First-principles data

Task: estimate the DFT-r2SCAN result for orthorhombic dicobalt silicide.
Answer: cell volume (Z = 4) 125.3 Å³

Q: What does MACE-MPA-0 (machine-learned potential) give for Ta2Se3 (space group #11)?
A: The cell volume (10 atoms) is 205.9 Å³ and the volume per atom is 20.59 Å³.

Task: estimate the DFT-PBEsol result for HfTiVN3 (space group P3m1).
Answer: cell volume 58.37 Å³ and number of formula units Z 1

Task: estimate the r2SCAN+U result for Ba8Mn13Ge3O40 (space group #2).
Answer: cell volume 817.9 Å³ and number of atoms in the cell 64

Q: What does AM05 give for HfSi2GeO8 (space group #8)?
A: The cell volume (24 atoms) is 253.8 Å³.

Task: estimate the DFT (LDA) result for Ti2Hf3WC3 (space group #156).
Answer: cell volume (Z = 1) 125.7 Å³

Q: What does r2SCAN+rVV10 give for CsNdMnS3 (space group #63)?
A: The cell volume (24 atoms) is 690.7 Å³.

Q: What does DFT-r2SCAN give for InTiPt6 (space group #123)?
A: The cell volume (8 atoms) is 125.2 Å³ and the volume per atom is 15.65 Å³.

Q: What does DFT-PBE give for TaW2O8 (space group #65)?
A: The cell volume (Z = 2) is 261.6 Å³.

Q: What does DFT-PBEsol give for Ni2CuAl3 (space group P-3m1)?
A: The cell volume is 72.29 Å³ and the number of formula units Z is 1.

Task: estimate the PET-OMat-S (machine-learned potential) result for PbAl2S4 (space group #97).
Answer: cell volume (14 atoms) 332.1 Å³

Q: What does DFT (LDA) give for mercury telluride (space group #216)?
A: The cell volume (Z = 4) is 269.5 Å³.

Q: What does DFT-PBE give for MgCd2ZnTe4 (space group I-4)?
A: The cell volume (16 atoms) is 543.9 Å³.

Task: estimate the r2SCAN+D3(BJ) result for In3GaTeSe2S (space group Pm).
Answer: cell volume (8 atoms) 233.5 Å³ and volume per atom 29.19 Å³

Q: What does DFT-r2SCAN give for Cd2Zn2Se2TeS (space group P3m1)?
A: The cell volume is 210.3 Å³, the number of formula units Z is 1 and the volume per atom is 26.29 Å³.

Task: estimate the MACE-MPA-0 (machine-learned potential) result for L12 NbZn3.
Answer: cell volume 61.39 Å³, number of atoms in the cell 4 and volume per atom 15.35 Å³

Task: estimate the r2SCAN+rVV10 result for TlPbDyBr6 (space group #163).
Answer: cell volume 663.3 Å³ and number of formula units Z 2

Q: What does DFT-r2SCAN give for dimanganese nitride (space group #162)?
A: The cell volume is 89.59 Å³ and the number of formula units Z is 3.

Task: estimate the DFT-r2SCAN result for PtGa2WO6 (space group #65).
Answer: cell volume (20 atoms) 206.8 Å³

Task: estimate the DFT-r2SCAN result for CdInSbTe (space group R3m).
Answer: cell volume (hexagonal axes, 12 atoms) 423.6 Å³

Task: estimate the DFT-r2SCAN result for Ca2PtGeP4 (space group #2).
Answer: cell volume 993.6 Å³ and number of atoms in the cell 48

Task: estimate the DFT-r2SCAN result for MnAu5 (space group #65).
Answer: cell volume 206.5 Å³ and number of atoms in the cell 12

Q: What does MACE-MPA-0 (machine-learned potential) give for Sc2TiFeO6 (space group #38)?
A: The cell volume is 342.1 Å³ and the number of formula units Z is 2.

Q: What does WC give for Mg2SSe (space group #166)?
A: The cell volume (hexagonal axes) is 226.2 Å³ and the number of atoms in the cell is 12.

Q: What does DFT-r2SCAN give for Pt5Ge (space group #12)?
A: The cell volume (24 atoms) is 367.8 Å³.

Task: estimate the DFT-r2SCAN result for CaMgAg (space group #189).
Answer: cell volume (Z = 3) 223.7 Å³ and volume per atom 24.86 Å³

Task: estimate the r2SCANh result for tellurium (space group #148).
Answer: cell volume (hexagonal axes) 687.3 Å³ and number of atoms in the cell 18

Task: estimate the r2SCAN+rVV10 result for Hg8Bi (space group #2).
Answer: cell volume 237.6 Å³ and number of formula units Z 1

Q: What does r2SCAN+rVV10 give for B2 YIr (space group Pm-3m)?
A: The cell volume is 39.40 Å³ and the number of atoms in the cell is 2.

Q: What does DFT-PBEsol give for Sr3CaZn2 (space group #99)?
A: The cell volume is 202.0 Å³ and the number of formula units Z is 1.

Q: What does rev-vdW-DF2 give for TlTbSe2 (space group #166)?
A: The cell volume (hexagonal axes, 12 atoms) is 346.2 Å³.

Q: What does DFT-r2SCAN give for Pt2Cu3Zn4 (space group #12)?
A: The cell volume (18 atoms) is 237.6 Å³.